TiNb3O4 [Pm-3n] by r2SCAN → magnetic moment 0.00 μB per formula unit
tetragonal Al$_{3}$CuLa [I4mm, #107] by r2SCAN → magnetic moment 0.00 μB per formula unit